rhombohedral Ge₂SSe (R3m) by DFT (LDA) → cell volume V (hexagonal axes) 241.2 Å³, number of formula units Z 3
monoclinic Nb₂O₅ (C2/m) by PET-MAD-S 1.6+D3(BJ) (machine-learned potential) (remark: doubtful: it relaxed to a cell whose proportions differ from the given one's by over 8%) → unit cell volume 235.2 Å³, number of formula units Z 2
orthorhombic AlNbO₄ (P2₁2₁2) by optPBE-vdW → unit cell volume (Z = 2) 125.4 Å³
tetragonal Cd₃LaZr₂ (P4/mmm) by BEEF-vdW → volume of the conventional unit cell 145.0 Å³, number of formula units Z 1
rhombohedral CsAcSSe (R3m) by SevenNet-l3i5+D3(BJ) (machine-learned potential) → cell volume V (hexagonal axes, 12 atoms) 423.6 Å³
monoclinic LaAlTa₂O₈ (P2/m) by DFT-HSE06 → volume of the unit cell 147.1 Å³, number of atoms in the cell 12
orthorhombic TiVSi₄ (Amm2) by DFT-r2SCAN → conventional cell volume 161.7 Å³, number of atoms in the cell 12
monoclinic CoOsAs₄ (P2/m) by DFT-r2SCAN → conventional cell volume 97.32 Å³, number of atoms in the cell 6
rhombohedral Sb₂TeBr (R3̄m) by HSEsol → cell volume (hexagonal axes, 24 atoms) 792.5 Å³
orthorhombic ZrPd (Cmcm) by PET-OMAD-S (machine-learned potential) → unit-cell volume 147.9 Å³, number of atoms in the cell 8
rhombohedral SrHfP₂ (R3̄m) by DFT-r2SCAN → unit cell volume (hexagonal axes) 272.2 Å³, number of formula units Z 3, volume per atom 22.68 Å³
tetragonal MgSn₃O₄ (P4mm) by r2SCAN+rVV10 → unit cell volume 277.3 Å³, number of formula units Z 2
rhombohedral Ni₄Al₃ (R3̄) by DFT-r2SCAN → unit-cell volume (hexagonal axes) 483.8 Å³, number of atoms in the cell 42
Sn2Ge3Se5 (Immm) by DFT-r2SCAN → conventional cell volume (20 atoms) 484.0 Å³
tetragonal MgIn₂Se₄ (P4̄2m) by DFT (LDA) → conventional cell volume 186.2 Å³, number of atoms in the cell 7
cubic Pb₂ScBiO₆ (Fm3̄m) by DFT-PBEsol → volume of the conventional unit cell 562.8 Å³, number of formula units Z 4, volume per atom 14.07 Å³